{"compound": "Co2Pt3Cu", "space_group": "P4/mmm", "method": "DFT-PBEsol", "current weighted mean free path at 300 K [nm]": 30, "currents spin polarisation towards the majority [%]": 80}
{"compound": "Sb3N5", "space_group": "C2/c", "method": "DFT-r2SCAN", "calculated smallest direct gap [eV]": 0.232}